DFT results

r²SCAN+D4 run on monoclinic In4P6S18 in P21/c, No. 14 finished: formation energy per atom = -0.5 eV/atom